First-principles data

Ce3Sn [Pm-3m] was studied in r2SCAN, where its permittivity at 633 nm (ε1) equals -1.4 and its permittivity at 633 nm (ε2) equals 21.
Within r2SCAN, Sc3O2N [Immm, No. 71] is found to have a permittivity at 633 nm (ε1) of -7.7 and a permittivity at 633 nm (ε2) of 1.8.
CaCoP [C2/m, No. 12] was studied in r2SCAN, where its permittivity at 633 nm (ε1) equals 0.33 and its permittivity at 633 nm (ε2) equals 12.
Within r2SCAN+rVV10, Y4PdTe2Se [P2/m] is found to have a permittivity at 633 nm (ε1) of 2.9 and a permittivity at 633 nm (ε2) of 5.7.
Within r2SCAN, Hf10AuSn7 [P-31m] is found to have a permittivity at 633 nm (ε1) of 4.1 and a permittivity at 633 nm (ε2) of 18.
Within r2SCAN+rVV10, Ca3Au2Bi2 [Cmmm] is found to have a permittivity at 633 nm (ε1) of 3.5 and a permittivity at 633 nm (ε2) of 12.
Sc2Zn17 [R-3m] was studied in r2SCAN, where its permittivity at 633 nm (ε1) equals 1.4 and its permittivity at 633 nm (ε2) equals 27.
Within r2SCAN, Mg2AgGe [P4/mmm, No. 123] is found to have a permittivity at 633 nm (ε1) of -24 and a permittivity at 633 nm (ε2) of 10.